Simulation summary

## ordered Hg0.25Cd0.75Se in Pmn21, native Se interstitial (Se_i)
r²SCAN+rVV10 with HSE06 band edges results
E_ZPL (electron capture, initial charge +1): 0.78 eV
relaxation energy for electron capture in charge state +1: 0.34 eV
PL band maximum ħω_max for radiative capture of a CBM electron in charge state +1: 0.44 eV
photoluminescence linewidth at 300 K for recombination of a conduction-band electron with the defect in charge state +1: 0.31 eV

## InAlTe3 in Cc, Al vacancy
r²SCAN+rVV10 with HSE06 band edges results
zero-phonon line for hole capture in charge state -2: 1.05 eV
structural relaxation energy after a defect of charge -2 captures a hole: 0.52 eV
⟨ħω⟩ (h⁺ capture, initial q = -2): 8 meV
lower limit on the Huang–Rhys factor for hole capture by a center of charge -2: 65.2
classical hole capture barrier from the configuration coordinate diagram (initial charge -2): 0.14 eV
emission peak energy for radiative hole capture in charge state -2: 0.53 eV

## BaYCuTe3 in Cmcm, H interstitial (H_i)
r²SCAN+rVV10 with HSE06 band edges results
zero-phonon line for hole capture in charge state 0: 0.66 eV
structural relaxation energy after a defect of charge 0 captures a hole: 0.57 eV

## novgorodovaite (Ca2(C2O4)Cl2·2H2O), substitutional S on the O site (S_O), site 8j at 0.11 0.32 0.99
r²SCAN with HSE06 band edges results
remark: further charges may be stable
E_ZPL (electron capture, initial charge +1): 4.02 eV
relaxation energy for electron capture in charge state +1: 1.27 eV
average phonon energy ⟨ħω⟩ for electron trapping at a defect of charge +1: 70 meV
lower-bound estimate of the Huang–Rhys parameter S for electron trapping in charge state +1: 18.2
classical electron capture barrier ΔE_b (initial charge +1): 1.48 eV
PL band maximum ħω_max for radiative capture of a CBM electron in charge state +1: 2.74 eV

## SrMgP3O2N5 in P21/c, substitutional Pm on the Sr site (Pm_Sr)
r²SCAN with HSE06 band edges results
zero-phonon line for hole capture in charge state 0: 4.35 eV
structural relaxation energy after a defect of charge 0 captures a hole: 0.97 eV
⟨ħω⟩ (h⁺ capture, initial q = 0): 65 meV
classical hole capture barrier from the configuration coordinate diagram (initial charge 0): 2.97 eV
emission peak energy for radiative hole capture in charge state 0: 3.39 eV
free-to-bound emission linewidth at 300 K (hole capture in charge state 0): 0.64 eV

## AuAsO4 in C2/c, H interstitial (H_i)
r²SCAN with HSE06 band edges results
zero-phonon line for hole capture in charge state 0: 1.92 eV
structural relaxation energy after a defect of charge 0 captures a hole: 0.81 eV
⟨ħω⟩ (h⁺ capture, initial q = 0): 64 meV
lower limit on the Huang–Rhys factor for hole capture by a center of charge 0: 12.6
classical hole capture barrier from the configuration coordinate diagram (initial charge 0): 0.38 eV
emission peak energy for radiative hole capture in charge state 0: 1.11 eV

## Mg2HfO4 in C2/m, interstitial Mg
r²SCAN with HSE06 band edges results
zero-phonon line for hole capture in charge state +1: 4.58 eV
structural relaxation energy after a defect of charge +1 captures a hole: 1.00 eV
⟨ħω⟩ (h⁺ capture, initial q = +1): 70 meV
lower limit on the Huang–Rhys factor for hole capture by a center of charge +1: 14.4
classical hole capture barrier from the configuration coordinate diagram (initial charge +1): 3.20 eV
emission peak energy for radiative hole capture in charge state +1: 3.58 eV

## H-lanthanum orthoborate in P21/m, substitutional Zr on the La site (Zr_La)
r²SCAN with HSE06 band edges results
remark: further charges may be stable
zero-phonon line for hole capture in charge state 0: 4.87 eV
structural relaxation energy after a defect of charge 0 captures a hole: 1.16 eV
⟨ħω⟩ (h⁺ capture, initial q = 0): 76 meV
lower limit on the Huang–Rhys factor for hole capture by a center of charge 0: 15.1
classical hole capture barrier from the configuration coordinate diagram (initial charge 0): 2.99 eV
emission peak energy for radiative hole capture in charge state 0: 3.72 eV

## AgZnPO4 (silver zinc phosphate) in P21, substitutional C on the O site (C_O), site 2a at 0.33 0.47 0.16
r²SCAN with HSE06 band edges results
zero-phonon line for hole capture in charge state -1: 2.59 eV
structural relaxation energy after a defect of charge -1 captures a hole: 0.97 eV
⟨ħω⟩ (h⁺ capture, initial q = -1): 40 meV
classical hole capture barrier from the configuration coordinate diagram (initial charge -1): 0.67 eV
emission peak energy for radiative hole capture in charge state -1: 1.62 eV
free-to-bound emission linewidth at 300 K (hole capture in charge state -1): 0.58 eV

## ordered LiTa0.125Nb0.875O3 in R3, substitutional N on the O site (N_O), site 9b at 0.15 0.67 0.72
r²SCAN with HSE06 band edges results
E_ZPL (electron capture, initial charge 0): 3.04 eV
relaxation energy for electron capture in charge state 0: 1.23 eV
average phonon energy ⟨ħω⟩ for electron trapping at a defect of charge 0: 64 meV
lower-bound estimate of the Huang–Rhys parameter S for electron trapping in charge state 0: 19.2
classical electron capture barrier ΔE_b (initial charge 0): 0.67 eV
PL band maximum ħω_max for radiative capture of a CBM electron in charge state 0: 1.82 eV

## BeZnSn2As4 in I-4, O on As's site
r²SCAN with HSE06 band edges results
remark: further charges may be stable
E_ZPL (electron capture, initial charge +1): 0.82 eV
relaxation energy for electron capture in charge state +1: 0.43 eV
average phonon energy ⟨ħω⟩ for electron trapping at a defect of charge +1: 20 meV
classical electron capture barrier ΔE_b (initial charge +1): 0.09 eV
PL band maximum ħω_max for radiative capture of a CBM electron in charge state +1: 0.39 eV
photoluminescence linewidth at 300 K for recombination of a conduction-band electron with the defect in charge state +1: 0.36 eV

## La4N2Se3 in C2/c, native La interstitial (La_i)
r²SCAN+rVV10 with HSE06 band edges results
remark: further charges may be stable
zero-phonon line for hole capture in charge state +2: 1.88 eV
structural relaxation energy after a defect of charge +2 captures a hole: 0.23 eV
⟨ħω⟩ (h⁺ capture, initial q = +2): 37 meV
lower limit on the Huang–Rhys factor for hole capture by a center of charge +2: 6.1
emission peak energy for radiative hole capture in charge state +2: 1.65 eV

## CrVO4-type indium(III) phosphate, substitutional C on the O site (C_O), site 8f at 0 0.25 0.06
r²SCAN with HSE06 band edges results
E_ZPL (electron capture, initial charge +2): 2.82 eV
relaxation energy for electron capture in charge state +2: 1.45 eV
average phonon energy ⟨ħω⟩ for electron trapping at a defect of charge +2: 103 meV
lower-bound estimate of the Huang–Rhys parameter S for electron trapping in charge state +2: 14.1
classical electron capture barrier ΔE_b (initial charge +2): 0.32 eV
PL band maximum ħω_max for radiative capture of a CBM electron in charge state +2: 1.37 eV

## Pb2Ti3O8 in C2/m, substitutional Nb on the Ti site (Nb_Ti), site 4h at 0 0.26 0.5
r²SCAN+rVV10 with HSE06 band edges results
zero-phonon line for hole capture in charge state 0: 2.16 eV

## Al7BN8 in Cm, As interstitial (As_i)
r²SCAN with HSE06 band edges results
zero-phonon line for hole capture in charge state 0: 2.83 eV
⟨ħω⟩ (h⁺ capture, initial q = 0): 62 meV
emission peak energy for radiative hole capture in charge state 0: 1.68 eV

## chalcostibite CuSbS2 in Pnma, Te on Sb's site
r²SCAN+rVV10 with HSE06 band edges results
remark: further charges may be stable
zero-phonon line for hole capture in charge state -1: 0.89 eV
structural relaxation energy after a defect of charge -1 captures a hole: 0.24 eV
⟨ħω⟩ (h⁺ capture, initial q = -1): 18 meV
lower limit on the Huang–Rhys factor for hole capture by a center of charge -1: 13.2
classical hole capture barrier from the configuration coordinate diagram (initial charge -1): 0.45 eV
emission peak energy for radiative hole capture in charge state -1: 0.66 eV

## In3AsP2 in Cc, P vacancy (V_P), site 4a at 0.38 0.42 0.13
r²SCAN+rVV10 with HSE06 band edges results
remark: further charges may be stable
zero-phonon line for hole capture in charge state -1: 0.68 eV
structural relaxation energy after a defect of charge -1 captures a hole: 0.25 eV
⟨ħω⟩ (h⁺ capture, initial q = -1): 13 meV
lower limit on the Huang–Rhys factor for hole capture by a center of charge -1: 19.2
classical hole capture barrier from the configuration coordinate diagram (initial charge -1): 0.19 eV
emission peak energy for radiative hole capture in charge state -1: 0.43 eV

## CdAlSbTe in R3m, O on Sb's site
r²SCAN+rVV10 with HSE06 band edges results
zero-phonon line for hole capture in charge state 0: 1.07 eV
structural relaxation energy after a defect of charge 0 captures a hole: 0.59 eV
⟨ħω⟩ (h⁺ capture, initial q = 0): 20 meV
lower limit on the Huang–Rhys factor for hole capture by a center of charge 0: 28.6
classical hole capture barrier from the configuration coordinate diagram (initial charge 0): 0.10 eV
emission peak energy for radiative hole capture in charge state 0: 0.48 eV

## baddeleyite (zirconium oxide), substitutional As on the Zr site (As_Zr)
r²SCAN with HSE06 band edges results
zero-phonon line for hole capture in charge state 0: 2.71 eV
structural relaxation energy after a defect of charge 0 captures a hole: 1.71 eV
⟨ħω⟩ (h⁺ capture, initial q = 0): 40 meV
lower limit on the Huang–Rhys factor for hole capture by a center of charge 0: 42.9
classical hole capture barrier from the configuration coordinate diagram (initial charge 0): 0.15 eV
emission peak energy for radiative hole capture in charge state 0: 1.00 eV

## ordered Mg0.4Cd0.2Zn0.4Te in I-4m2, substitutional Co on the Mg site (Co_Mg)
r²SCAN+rVV10 with HSE06 band edges results
zero-phonon line for hole capture in charge state -1: 1.70 eV
structural relaxation energy after a defect of charge -1 captures a hole: 0.17 eV
⟨ħω⟩ (h⁺ capture, initial q = -1): 23 meV
lower limit on the Huang–Rhys factor for hole capture by a center of charge -1: 7.5
classical hole capture barrier from the configuration coordinate diagram (initial charge -1): 3.40 eV
emission peak energy for radiative hole capture in charge state -1: 1.53 eV

## Zn2WO4 in C2/c, substitutional Li on the Zn site (Li_Zn)
r²SCAN with HSE06 band edges results
E_ZPL (electron capture, initial charge 0): 1.09 eV
relaxation energy for electron capture in charge state 0: 0.66 eV
average phonon energy ⟨ħω⟩ for electron trapping at a defect of charge 0: 20 meV
lower-bound estimate of the Huang–Rhys parameter S for electron trapping in charge state 0: 32.3
classical electron capture barrier ΔE_b (initial charge 0): 0.07 eV

## α-strontium metasilicate in C2/c, substitutional Al on the Si site (Al_Si), site 8f at 0.12 0.46 0.25
r²SCAN with HSE06 band edges results
remark: further charges may be stable
E_ZPL (electron capture, initial charge 0): 4.27 eV
relaxation energy for electron capture in charge state 0: 1.45 eV
average phonon energy ⟨ħω⟩ for electron trapping at a defect of charge 0: 56 meV
lower-bound estimate of the Huang–Rhys parameter S for electron trapping in charge state 0: 25.7
classical electron capture barrier ΔE_b (initial charge 0): 1.37 eV
PL band maximum ħω_max for radiative capture of a CBM electron in charge state 0: 2.82 eV

## La2ScAlO6 in P21/c, Mg on La's site
r²SCAN with HSE06 band edges results
E_ZPL (electron capture, initial charge 0): 5.08 eV
relaxation energy for electron capture in charge state 0: 1.22 eV
average phonon energy ⟨ħω⟩ for electron trapping at a defect of charge 0: 60 meV
lower-bound estimate of the Huang–Rhys parameter S for electron trapping in charge state 0: 20.2
classical electron capture barrier ΔE_b (initial charge 0): 3.07 eV
PL band maximum ħω_max for radiative capture of a CBM electron in charge state 0: 3.86 eV

## Y4N2S3 in Pnnm, substitutional Mg on the Y site (Mg_Y), site 4g at 0.21 0.44 0
r²SCAN with HSE06 band edges results
remark: further charges may be stable
E_ZPL (electron capture, initial charge 0): 1.37 eV
relaxation energy for electron capture in charge state 0: 0.64 eV
average phonon energy ⟨ħω⟩ for electron trapping at a defect of charge 0: 45 meV
lower-bound estimate of the Huang–Rhys parameter S for electron trapping in charge state 0: 14.1
classical electron capture barrier ΔE_b (initial charge 0): 0.21 eV
PL band maximum ħω_max for radiative capture of a CBM electron in charge state 0: 0.73 eV